Computed values

crystal & symmetry & functional & result \\
\hline
C7H3N2NaO6 & P3121 & r2SCAN+rVV10 & shear modulus of elasticity 13.5 GPa; Young's modulus E 34.1 GPa; Poisson coefficient 0.27; ρ 1.90 g cm⁻³; B 23.6 GPa; Ranganathan–Ostoja-Starzewski anisotropy index 0.75 \\
Cu$_{8}$Ge & I4/mmm & DFT (r2SCAN) & shear modulus of elasticity 47.6 GPa; Young's modulus E 130 GPa; Poisson coefficient 0.36; ρ 9.06 g cm⁻³; B 156 GPa; Ranganathan–Ostoja-Starzewski anisotropy index 2.3 \\
MgAl2Te4 & P-42m & r2SCAN+rVV10 & shear modulus of elasticity 17.3 GPa; Young's modulus E 44.6 GPa; Poisson coefficient 0.29; ρ 4.36 g cm⁻³; B 34.7 GPa; Ranganathan–Ostoja-Starzewski anisotropy index 1.3 \\
WNiMg$_{2}$O$_{6}$ & R3 & r2SCAN+U+rVV10 & shear modulus of elasticity 87 GPa; Young's modulus E 224 GPa \\